First-principles data

With DFT (LDA), we obtain for Hg3ZnSeS2Te (space group Cm) a conventional cell volume of 416.4 Å³, a number of atoms in the cell of 16 and a volume per atom of 26.02 Å³.
Calculations on Sr3(O3)(O2)2 (space group C2) with DFT (r2SCAN) yield a conventional cell volume of 289.2 Å³, a number of formula units Z of 2 and a volume per atom of 14.46 Å³.